DFT results

Hf$_{6}$RhSn$_{2}$ (P$\bar{6}$2m, No. 189) was studied in PBEsol+DMFT, where its electronic specific heat coefficient C$_{el}$/T equals 15.831 mJ/(mol K²).
Pt$_{2}$Rh (I4/mmm, No. 139) was studied in PBEsol+DMFT, where its electronic specific heat coefficient C$_{el}$/T equals 16.491 mJ/(mol K²).
Within PBEsol+DMFT, BaNiPdP4 (I-4m2) (-1.5% uniaxial strain along [100], other dimensions held) is found to have an electronic specific heat coefficient C$_{el}$/T of 5.334 mJ/(mol K²).
Within PBEsol+DMFT, Ru$_{2}$B$_{3}$ (P6$_{3}$/mmc, No. 194) is found to have an electronic specific heat coefficient C$_{el}$/T of 2.525 mJ/(mol K²).
Within PBEsol+DMFT, Ni$_{9}$PdSn$_{2}$ (P4/mmm, No. 123) is found to have an electronic specific heat coefficient C$_{el}$/T of 67.07 mJ/(mol K²).
Within PBEsol+DMFT, Hf$_{4}$NiGe (I422, No. 97) is found to have an electronic specific heat coefficient C$_{el}$/T of 19.716 mJ/(mol K²).
Within PBEsol+DMFT, Rh$_{4}$MnNiSe$_{12}$ (P$\bar{1}$, No. 2) is found to have an electronic specific heat coefficient C$_{el}$/T of 44.53 mJ/(mol K²).
Within PBEsol+DMFT, Ni3Pb4 (C2/m) is found to have an electronic specific heat coefficient C$_{el}$/T of 11.382 mJ/(mol K²).
HfTiZr2O2 (P1) was studied in PBEsol+DMFT, where its electronic specific heat coefficient C$_{el}$/T equals 4.884 mJ/(mol K²).
VMn2 (I4/mmm) was studied in PBEsol+DMFT, where its electronic specific heat coefficient C$_{el}$/T equals 13.224 mJ/(mol K²).
Ti2ZrVGe2 (P-4m2) (-1% biaxial strain in the (001) plane) was studied in PBEsol+DMFT, where its electronic specific heat coefficient C$_{el}$/T equals 18.084 mJ/(mol K²).
TiFe6Ge4Si2 (P6/mmm) was studied in PBEsol+DMFT, where its electronic specific heat coefficient C$_{el}$/T equals 160.9 mJ/(mol K²).